Simulation summary

compound	space group	case	theory	smallest distance between the centers of two waveguides for 450 nm light [nm]
Ba3WO6	Fm-3m	gap: G0W0, wavelength: 450, height: 90	MPB, on r2SCAN with the gap of G0W0@r2SCAN	786